PtNi3Cu2 (P-3m1) / HSE (remark: doubtful) / mean atomic volume 13 Å^3/atom
zinc gallium telluride (I-42m), at 300 kelvin / r²SCAN+rVV10 / frequency at 50% cumulative lattice thermal conductivity 38 cm-1 / frequency at 90% cumulative lattice thermal conductivity 72 cm-1
V3W(PO4)6 (P1) / r²SCAN+U / saturation magnetisation μ_0M_s 0.079 T
lanthanum manganese oxide LaMn2O6 (P-31m) / r²SCAN / wavenumber of the lowest-lying optical phonon at the Brillouin zone centre (negative if imaginary) 109.9 cm-1
indium gallium aluminum antimonide InGa3Al3Sb7 (R3m) / PET-OMAD-S (machine-learned potential) / polycrystalline shear modulus in the Voigt-Reuss-Hill approximation 25.81 GPa / Young's modulus E in the Hill approximation 65.49 GPa / elastic stiffness constant C11 86.15 GPa / elastic stiffness constant C12 29.75 GPa / elastic stiffness constant C13 24.58 GPa / elastic stiffness constant C33 94.88 GPa
GdAlO3 (001) (Pnma) deposited on CsS (101) (Immm), coincidence cell 3 / r²SCAN+rVV10 with HSE06 band edges (remark: 4f levels left out) / VBO (GdAlO3 relative to CsS) -1.10 eV / CBO (GdAlO3 relative to CsS) 3.03 eV
calcium zinc oxide CaZnO2 (P-4m2) / DFT-LDA (remark: doubtful: the cell is unstable against strain in DFT) / elastic stiffness constant C11 193.4 GPa / elastic stiffness constant C12 223.0 GPa / elastic stiffness constant C13 79.36 GPa / elastic stiffness constant C33 69.99 GPa / elastic stiffness constant C44 16.34 GPa
1L GaSe/Cr (100) interface / r²SCAN+rVV10 with HSE06 band edges (remark: the sheet didn't stay whole; this method failed a lab check: a barrier's change between two contacts, against spectra) / n-SBH 1.681 eV / p-SBH 1.307 eV
platinum manganese telluride PtMnTe4 (P2/m) / DFT-LDA (remark: not the ground state) / average DOS within approximately ±0.2 eV of the Fermi level 0.551 states/eV per atom / spin polarisation of the electronic states near the Fermi level -44.78 % / highest spin moment of any atom 2.139 μ_B
Ta5NbC4 (C2/m) / r²SCAN / shear modulus 151 GPa / Young's modulus E 382 GPa
In2MnHf2S6 (C2/m) / GGA-PBEsol / magnetic moment per atom 0.5 μB per atom
sodium gold oxide Na5AuO4 (C2/m), at 300 kelvin / r²SCAN / upper cut-off frequency enclosing 50% of the integrated spectral thermal conductivity κ(ω) for 100 nm grains 71 cm-1 / upper cut-off frequency enclosing 90% of the integrated spectral thermal conductivity κ(ω) for 100 nm grains 220 cm-1
intermetallic Mn2Fe3In3 (Pmmm) / r²SCAN / mean atomic volume 16 Å^3/atom
Sr2Y2O5 (Pnnm) / r²SCAN / theoretical bandgap 4.2 eV
Ti3Pd3GeSi2 (P-62m) / OFR2 / mean atomic volume 15 Å^3/atom
yttrium hafnium nitride YHf2N3 (P63/mmc), spin-orbit: if heavy / the bands' velocities (r²SCAN, with PBEsol's spin-orbit correction) / plasma frequency (r2SCAN, with any SOC correction) 4.76 eV
potassium rubidium silver oxide KRbAg2O4 (Amm2) / r²SCAN+D4 / formation energy from the elements -0.8 eV per atom
strontium scandium aluminum oxide Sr2ScAlO5 (Cmc21), at 300 kelvin / r²SCAN / phononic part of the thermal conductivity for heat flow along the crystallographic a axis 8.7 W/(m K) / LTC along the b-axis 3.0 W/(m K) / κL,c 3.1 W/(m K)
La2Zr2O7 (C2/m), interstitial Zr / r²SCAN with HSE06 band edges (remark: further charges may be stable) / transition level ε(4+/3+) measured from the VBM 3.16 eV / transition level ε(4+/3+) measured down from the CBM 2.47 eV / transition level ε(3+/2+) measured from the VBM 3.84 eV / transition level ε(3+/2+) measured down from the CBM 1.80 eV / transition level ε(2+/1+) measured from the VBM 4.28 eV / transition level ε(2+/1+) measured down from the CBM 1.35 eV
C15 ZrCr2 (Fd-3m) / GGA-PBE / μ_spin(Cr) 0.00 μ_B
CoSi2 (111) (Fm-3m)/CaMg2Bi2 (0001) (P-3m1) interface / r²SCAN+rVV10 with HSE06 band edges (remark: this method failed a lab check: a barrier's change between two metals on one substrate) / n-SBH 0.646 eV
intermetallic NiPd14Cu (Amm2) / r²SCAN / mean atomic volume 15 Å^3/atom
CuInGeS4 (I-4) / r²SCAN / refractive index for light polarized perpendicular to the c axis 2.575 / refractive index for light polarized along the c axis 2.594
rubidium silver selenide RbAg5Se3 (P4/nbm) / r²SCAN / worst-axis ρ0λ 786 ×10⁻¹⁶ Ω m²
BaYSe2H (P4/mmm), lattice fixed to that of BaYSe2F / PET-MAD-S 1.6+D3(BJ) (machine-learned potential) / bulk modulus K 45 GPa
Fe2RhAl3 (P4/mmm) / r²SCAN with spin–orbit coupling / m_orb(Rh) for M ∥ a -0.002 μ_B / m_orb(Rh) for M ∥ c 0.004 μ_B
ZrS3 (001) (P21/m)/Y2O3 (110) (Ia-3) / r²SCAN+rVV10 / W_sep 0.47 J/m^2 / shortest nearest-neighbour distance across the interface 3.00 Å / interface dipole (ID) 0.07 eV
intermetallic AuNa3 (I4/mmm) / HSE / theoretical bandgap 0.0 eV
Ti3Al (10-10) (P63/mmc)/TiN (100) (Fm-3m) / r²SCAN+rVV10 / W_sep 3.29 J/m^2 / shortest nearest-neighbour distance across the interface 2.03 Å / contact potential difference 0.874 eV
thallium lead iodide Tl4PbI6 (Pbam) / r²SCAN+rVV10 / avg. Bader vol. (Tl) 31.1 Å³ / avg. Bader vol. (Pb) 26.6 Å³ / avg. Bader vol. (I) 46.1 Å³
HfSe2Br2 (C2/m) / HSE06+D3 / theoretical bandgap 1.8 eV
sodium lithium zirconium oxide Na2Li2ZrO4 (C2/m) / r²SCAN shifted to the HSE06 gap / lowest photon energy with direct absorption coefficient α_dir ≥ 1 μm⁻¹ 5.17 eV / theoretical onset–gap separation (E_onset − E_gap) 0.12 eV / lowest photon energy with direct absorption coefficient α_dir ≥ 10 μm⁻¹ 5.65 eV / direct-transition absorption coefficient α(589 nm) 0.00 per μm / η_max of an ideal 0.5 μm thick solar cell (direct transitions only) 0.0 %